Task: estimate the r²SCAN result for WC2SiO8 (space group Pm).
Answer: unit cell volume 127.0 Å³, number of atoms in the cell 12 and volume per atom 10.58 Å³